First-principles data

trigonal In2CF2 [P-3m1, trigonal]; DFT-HSE06; V/N 13.2 Å^3/atom
tetragonal intermetallic Ca2Ag3Zn5 [P-4m2, tetragonal]; DFT-r2SCAN; reflectivity for light of wavelength 450 nm 74 %; reflectivity for light of wavelength 550 nm 82 %; reflectivity for light of wavelength 633 nm 83 %; reflectivity for light of wavelength 650 nm 83 %
monoclinic ordered Cs2Te0.25Se0.75 [Pm, monoclinic]; diffusion Monte Carlo on cohesion (with LDA's fixed nodes); DMC cohesive energy 2.70 eV per atom
monoclinic C12H11ClN2O8 [C2/c, monoclinic]; r²SCAN+rVV10; C 2p PDOS per atom integrated over occupied states 2.6; VBM-referenced center of mass of the occupied C 2p partial DOS -4.82 eV; H 1s PDOS per atom integrated over occupied states 0.6; VBM-referenced center of mass of the occupied H 1s partial DOS -6.06 eV; O 2p PDOS per atom integrated over occupied states 4.7; VBM-referenced center of mass of the occupied O 2p partial DOS -2.55 eV